compound	space group	theory	result
ZnGeSb	P-3m1	HSE06	cell volume (Z = 2) 164.4 Å³
Nd2PdPb	Pmn21	r2SCAN	cell volume (Z = 6) 680.4 Å³